When V_Zn in ZnAlON (Pmc2₁) (in equilibrium with the phases into which the crystal would decompose) is calculated with r2SCAN with HSE06 band edges, the formation energy with Fermi level at valence band top (charge +4) is 3.87 eV, the formation energy with Fermi level at valence band top (charge +3) is 3.50 eV, the formation energy with Fermi level at valence band top (charge +1) is 4.88 eV, the formation energy with Fermi level at valence band top (charge 0) is 4.16 eV, the formation energy with Fermi level at valence band top (charge -1) is 5.64 eV and the formation energy with Fermi level at valence band top (charge -2) is 8.04 eV.
We ran DFT-r2SCAN on Fe3Pd5 (Cmmm) and found that its rms displacement along one axis at 298 K (Fe) is 0.087 Å and its rms displacement along one axis at 298 K (Pd) is 0.076 Å.
When Mg₂ZnBi₂ (Ibam) is calculated with r2SCAN+rVV10, the calculated band gap is 0.00 eV.
We ran rev-vdW-DF2 on SrCaIr₂Si₂ (P4mm) and found that its volume is 21.0 Å³ per atom.
We ran DFT-r2SCAN on ErZn₃P₃ (P6₃/mmc) and found that its mean electron effective mass is 0.49 electron masses.
We ran r2SCAN with HSE06 band edges on Ru_Si in 3C-SiC (in the growth that favours it most) and found that its formation energy with Fermi level at valence band top (charge +2) is 2.78 eV, its formation energy with Fermi level at valence band top (charge +1) is 3.15 eV, its formation energy with Fermi level at valence band top (charge 0) is 4.19 eV and its formation energy with Fermi level at valence band top (charge -1) is 6.96 eV.
When BaGa (R3̄m) is calculated with DFT-PBEsol, the resistivity at 300 K of a square wire 8 nm wide is 110.0 μΩ cm.
We ran DFT-r2SCAN on MgRuB₄ (Pbam) and found that its plasma frequency is 3.23 eV, its rms Fermi velocity is 3.66 ×10⁵ m/s, its resistivity times mean free path is 18.3 ×10⁻¹⁶ Ω m², its lowest plasma frequency is 2.01 eV, its highest plasma frequency is 4.47 eV and its resistivity times mean free path along best axis is 9.41 ×10⁻¹⁶ Ω m².
When LaLuO₃ (Pnma) is calculated with MACE-MPA-0 (machine-learned potential), the lowest optical phonon at the zone centre (negative if imaginary) is 72.03 cm⁻¹.
We ran DFT-PBEsol on InAl2N2As (P3m1) and found that its volume is 14.9 Å³ per atom.
We ran DFT-r2SCAN on Zn₁₃Al₁₆ (I4̄3m) and found that its nearest neighbours (Zn–Al) is 2.62 Å.
We ran DFT-r2SCAN on SrGaIrO₅ (C2/c) and found that its net magnetic moment is 0.00 μB per atom.
When orthorhombic tridymite (SiO2) (C2221) (+1% biaxial strain in the (001) plane) is calculated with DFT-r2SCAN, the lowest optical phonon at the zone centre (negative if imaginary) is 49.88 cm⁻¹.
When In_Cd in ordered Cd₀.₁₂₅Zn₀.₈₇₅Se (F4̄3m) (in the growth that favours it most) is calculated with r2SCAN with HSE06 band edges (remark: further charges may be stable), the formation energy with Fermi level in mid gap is -0.24 eV.
We ran DFT-r2SCAN on Zr₄NbC₅ (101) (I4/mmm) (C termination above Nb and, on the other side, Zr termination above C, Zr, C, Zr, C and Zr) and found that its mean surface energy is 3.54 J/m² and its mean tensile surface stress averaged over directions is 0.3 N/m.
We ran DFT-r2SCAN on Cr₃MnAl₂ (P4mm) and found that its net magnetic moment is 0.11 μB per atom.
We ran r2SCAN with HSE06 band edges on Al_Sn in Cu₂BeSnSe₄ (I4̄) (in the growth that favours it most) and found that its formation energy with Fermi level in mid gap is 0.17 eV.
We ran DFT-HSE06 on C₉H₆Br₃N (P1̄) and found that its calculated band gap is 3.81 eV.
We ran DFT-r2SCAN on ScMn2Pt3 (C2/m) and found that its formation energy is -0.91 eV per atom.
We ran r2SCAN+rVV10 on melt-quenched amorphous Si₀.₈₃N₀.₁₇ (ρ = 2.395 g/cm³) (remark: a learned potential made the glass) and found that its Young's modulus is 128 GPa, its mean coordination is 3.82, its mean bond length is 2.209 Å, its formation energy is -0.0511 eV/atom and its pressure is -1.6 GPa.
We ran DFT-r2SCAN on ilmenite CdSnO₃ and found that its nearest neighbours (Sn–O) is 2.05 Å and its nearest neighbours (Cd–O) is 2.23 Å.
When CoAu₂CuSn₄ (112̄0) (P3m1) (4.1 Å film) is calculated with PET-OMat-S (machine-learned potential), the surface energy is 0.69 J/m².
We ran DFT-r2SCAN on LiCmW2O8 (P-1) and found that its formation energy is -2.68 eV per atom.
We ran DFT-r2SCAN on LaMgRu₂Ge₂ (P4mm) and found that its electrons per atom (filled shells, La 5d) is 2.2, its band centre from the Fermi level (filled shells, La 5d) is -2.57 eV, its electrons per atom (filled shells, La 4f) is 0.2, its band centre from the Fermi level (filled shells, La 4f) is -1.80 eV, its electrons per atom (filled shells, Ru 4d) is 7.6 and its band centre from the Fermi level (filled shells, Ru 4d) is -2.49 eV.